Computed values

Be2Hg3S4Se (Imm2) was studied in MACE-MPA-0 (machine-learned potential), where its unit cell volume equals 437.2 Å³, its number of formula units Z equals 2 and its volume per atom equals 21.86 Å³.